Crystal & Space group & Case & Theory & Result \\
\hline
monoclinic Cd3Te2Se & #9 & at T = 300 K & r2SCAN+rVV10 & third- to second-order force ratio F3/F2 in percent at classical thermal displacements 25; percentage contribution of four-phonon processes to the scattering of heat-carrying phonons 29; wave-like tunneling share of κL in percent 4 \\
Ru2ZrGe & Fm-3m & temperature: 300 & Boltzmann equation in r2SCAN & r²SCAN-calculated mean κph at room temperature 18.6 W/(m K); lattice thermal conductivity along the least conductive direction at room temperature (BTE, r2SCAN) 18.56 W/(m K); κL anisotropy (max/min) at room temperature from the r²SCAN phonon BTE 1.00; r2SCAN BTE mode-averaged phonon linewidth normalized by frequency at room temperature 0.37 %; ratio of coherence conductivity κc to total lattice thermal conductivity κL at room temperature (BTE with the r2SCAN functional) 0.82 % \\